First-principles data

[LDA+U] SrMoS₄ [I4₁/a]: bulk modulus = 45 GPa
[r2SCAN] Cd₄O₃Te [P4̄3m]: bulk modulus = 80 GPa
[PBEsol] BaCu₂Si [Pmmn]: bulk modulus = 62 GPa
[r2SCAN] Sc₆PdAs₂S₃ [C2/m]: bulk modulus = 96 GPa
[r2SCAN+rVV10] LuSBr [Pmmn]: bulk modulus = 28 GPa
[r2SCAN+rVV10] C₁₀H₆O₄N₄ [Fmmm]: bulk modulus = 33 GPa
[r2SCAN] CaNiGe [P4/nmm]: bulk modulus = 66 GPa
[SevenNet-0 (machine-learned potential)] Sr4Al5Si [Amm2]: bulk modulus = 34 GPa
[r2SCAN] Fe₇InN₂ [Fm3̄m]: bulk modulus = 194 GPa
[r2SCAN] Ti2Bi [I4/mmm]: bulk modulus = 75 GPa
[r2SCAN+D4] ZrTe₂S [P2₁/m]: bulk modulus = 21 GPa
[r2SCAN] KOH [P2₁/c]: bulk modulus = 30 GPa
[r2SCAN] Mg₂RhGa₈ [P4/mmm]: bulk modulus = 71 GPa
[r2SCAN] Hf4GaGe7 [I-4m2]: bulk modulus = 122 GPa
[r2SCAN] Fe₃Ir [P4/mmm]: bulk modulus = 218 GPa
[r2SCAN] ThMo₆Se₈ [R3̄]: bulk modulus = 90 GPa